Formula; Symmetry; Method; Remark; Result; experimental value
matlockite (PbClF); -; r2SCAN; -; heat of formation -2.04 eV atom⁻¹; formation enthalpy -534 kJ/mol (tetragonal)
SrPd₃P; Cm, no. 8; r2SCAN; -; "minimum palladium–phosphorus bond distance d_min 2.31 Å; minimum strontium–palladium bond distance d_min 3.06 Å"; -
ScPd₂Al; P4/mmm, no. 123; r2SCAN; -; "ε″ (interband, 3 eV) 8.3; ε″ (interband, 5 eV) 8.4"; -
Ho₂Te₅O₁₃; P1̄, no. 2; HSE06; 4f levels left out; theoretical monolayer bandgap Eg 4.34 eV; -